Computed values

* C18H10O2 in P21/c: r²SCAN+D3(BJ) avg. NN distance at the O site (2 neighbors) 1.377 Å